Zn2CdSSe2 in Imm2, #44 by MACE-MPA-0 (machine-learned potential) -> formation energy -0.71 eV per atom